Calculated properties

## CsInBrCl in R3m
r2SCAN+rVV10 results
energy above the convex hull: 127 meV per atom
cohesive energy per atom: 3.00 eV atom⁻¹
theoretical density: 3.94 g/cc

## Tl2BeBr4 in P2_1/m
r2SCAN+rVV10 results
bulk/shear modulus ratio: 2.54
longitudinal sound velocity: 2.19 km s⁻¹
transverse sound velocity: 1.11 km s⁻¹
average sound speed v_avg: 1.24 km s⁻¹
characteristic Debye temperature Θ: 120 K
minimal lattice thermal conductivity (k_min): 0.26 W/(m K)

## NaLi2AcP2 in P-3m1
hybrid DFT (HSE06) results
unit cell dimension a: 4.390 angstrom
lattice parameter c: 7.227 angstrom
theoretical density: 4.487 g/cc
mean nearest-neighbour distance: 2.734 angstrom
smallest first-neighbour distance of phosphorus: 2.627 angstrom
distance from P to its farthest first-shell neighbor: 3.152 angstrom

## ZnSn2O5 in Cmcm
hybrid DFT (HSE06) results
unit cell dimension a: 3.926 angstrom
b-axis lattice constant: 10.32 angstrom
lattice parameter c: 10.30 angstrom
theoretical density: 6.098 g/cc
mean nearest-neighbour distance: 2.002 angstrom

## LiMn2Te3 in R3m
DFT (r2SCAN) results
bulk modulus B_0: 35 GPa

## KYGeS3 in P2_1/m
hybrid DFT (HSE06) results
calculated E_g^dir: 1.84 eV
calculated SOC-corrected band gap: 1.72 eV

## Na2Al(CO3)(PO4) in P2_1/m
hybrid DFT (HSE06) results
calculated band-gap energy: 7.1 eV

## apatite-type Ba5Mn3O12F
r2SCAN+U results
principal component of the electric field gradient at the manganese site: -0.79 ×10²¹ V/m²
quadrupole asymmetry parameter for manganese: 0.56
abs(C_Q) for Mn: 6.34 MHz
highest NQR transition frequency for Mn: 1.80 MHz
principal component of the electric field gradient at the fluorine site: -0.193 ×10²¹ V/m²
quadrupole asymmetry parameter for fluorine: 0.00